First-principles data

Within r2SCAN, monoclinic Na2O7Si3 (No. 14) is found to have a K0 of 57 GPa.
orthorhombic B2TiV (No. 38) was studied in r2SCAN, where its K0 equals 247 GPa.
Sc2S3 (P-1) was studied in r2SCAN, where its K0 equals 64 GPa.
Within r2SCAN, tetragonal In5Zn (No. 140) is found to have a K0 of 44 GPa.